crystal; space group; functional; result
BeCdSi2P4; No. 82; HSE06 hybrid DFT; "calculated min. direct gap 2.07 eV; calculated band gap in the presence of spin-orbit coupling 2.02 eV"
CaAgVO4; No. 62; GW (G0W0@r²SCAN); "calculated min. direct gap 4.35 eV; Z_VBM 0.75; quasiparticle residue at the bottom of the conduction band 0.76; calculated band gap in the presence of spin-orbit coupling 4.11 eV; calculated minimum vertical band gap in the presence of SOC 4.32 eV"